First-principles data

| crystal | symmetry | case | theory | remark | result | measured |
|---|---|---|---|---|---|---|
| Mg3V2O8 (magnesium orthovanadate) | Cmce | point defect Ge_Mg (site 1 of 2), sublattice concentration 1/6 | HSE06 | - | computed widest gap near the Fermi level 2.377 eV; computed gap between filled and empty levels 2.217 eV | undoped Mg3V2O8 (Cmce): optical gap = 3.85 eV (fundamental absorption boundary, optical absorption) |
| Rb2HgTe2 | Ibam | - | r2SCAN+rVV10 | - | field gradient Vzz (Rb) 2.33 ×10²¹ V/m²; field gradient's asymmetry (Rb) 0.66; quadrupole coupling size (Rb) 7.52 MHz; highest NQR line (Rb) 4.02 MHz; field gradient Vzz (Te) -33.9 ×10²¹ V/m²; field gradient's asymmetry (Te) 0.09 | - |
| Ba3SnP3 | P21/c | holes | HSE06+SOC | - | Seebeck coefficient at 300 K (doping 1e+18 per cm³) 496 μV/K; Seebeck coefficient at 300 K (doping 1e+19 per cm³) 301 μV/K; Seebeck coefficient at 300 K (doping 1e+20 per cm³) 129 μV/K | - |
| m-zirconium(IV) oxide | - | La_Zr-Ga_Zr | HSE06 | the host may rearrange around Ga_Zr–La_Zr(+1); a lower state of Ga_Zr–La_Zr(+1) may be missing | net spin moment (charge +1) 1 μB | - |
| Cs2TeO2F4 | I4/mmm | - | PBEsol | - | shear modulus (Hill average) 5.84 GPa; Young's modulus (Hill average) 15.87 GPa; transverse speed of sound in a polycrystal 1.142 km/s; elastic Debye temperature 139.5 K | - |
| Mg2Ga2Te5 | P-3m1 | - | r2SCAN+rVV10 | - | hole mass (in the ab plane) 0.82 m_e | - |
| TlSnCl3 | R3c | In substituting for Sn, 1 in 6 | r2SCAN | doubtful: the moment doesn't fit the electron count, so bands are partly filled on this k-mesh | net spin moment of the cell 0.778 μB; largest spin moment on one atom 0.292 μB | - |
| CdMg2Zn2Se5 | R3m | - | SevenNet-l3i5 (machine-learned potential) | - | volume 26.2 Å³ per atom | - |
| Zn2TeSe | P3m1 | point defect Te_Zn, 1b position, fractional coordinates 1/3, 2/3, 0.47 | r2SCAN+rVV10 with HSE06 band edges | - | emission width at 300 K (electron capture at charge +1) 0.33 eV | - |
| Ba2Zn3Al5 | Ibam | - | r2SCAN | - | states at the Fermi level 0.39 per eV per atom | - |
| Nb2CSe | P63/mmc | - | r2SCAN | - | absorption of a small sphere in water (400 to 700 nm) 19 μm²/μm³; absorption of a small sphere in water (700 to 1350 nm) 4.2 μm²/μm³ | - |
| Y2Au3ZnAl4 | P-4m2 | - | r2SCAN | - | computed band gap 0.00 eV | - |
| Ba2InMoO6 | I4/mmm | - | r2SCAN+U shifted to the HSE06 gap | - | computed onset above band gap 1.63 eV; onset of direct absorption at 10 per μm 3.35 eV; direct absorption at 589 nm 0.42 per μm; efficiency of an ideal solar cell 0.5 μm thick by direct absorption 3.3 % | - |
| BaGa2GeSe6 (BGGSe) | P1 | at 600 kelvin | r2SCAN+rVV10 | - | frequency below which heat is carried (50%) 28 cm-1; frequency below which heat is carried (90%) 110 cm-1 | - |
| GaPSe4 | P-42c | - | r2SCAN+D3(BJ) | - | lowest optical phonon at the zone centre (negative if imaginary) 46.00 cm⁻¹ | - |
| Sr3(BO3)As | P63/mmc | electrons | r2SCAN+SOC | - | highest power factor over relaxation time (with a coefficient of at least 100 microvolt per K, 300 K) 2.3 ×10¹⁰ W/(m K² s) | - |
| InGaZnO4 | P2/m | Si on Ga's site next to Sn on Ga's site, an ordered alloy | HSE06 | at or just beyond a band edge in HSE06 | transition level above valence band (+2/0) 3.03 eV; transition level below conduction band (+2/0) -0.05 eV | - |
| Ba3SrRh2O9 | P-3m1 | - | r2SCAN | - | volume 14.6 Å³ per atom | - |
| ErNiO3 | P21/c | - | HSE06 | 4f levels left out | computed band gap 1.16 eV | - |
| GeNb2O6 | C2/c | - | r2SCAN | - | nearest neighbours (Nb–O) 1.83 Å; nearest neighbours (Ge–O) 1.92 Å | - |
| CsAc(SeO4)2 | P-3 | - | r2SCAN | - | hole mass (in the ab plane) 5.1 m_e; hole mass (along c) 3.7 m_e | - |
| Be2(BO3)(OH)·H2O | P1 | - | r2SCAN+rVV10 and r2SCAN | - | largest longitudinal e 0.66 C/m²; largest longitudinal d 7.2 pC/N; largest shear d 15.2 pC/N; size of hydrostatic d 5.2 pC/N; largest longitudinal g 145 mV m/N; largest thickness coupling k2 5.1 % | - |
| SrMn4O8 | C2/m | - | r2SCAN+U | - | electron effective mass 1.80 electron masses | - |
| Fm-3m NaI(110) on Pnma SnSe(100) | - | - | r2SCAN+rVV10 | - | work of separation 0.256 J/m²; shortest distance across 3.21 Å; interface dipole 0.254 eV | - |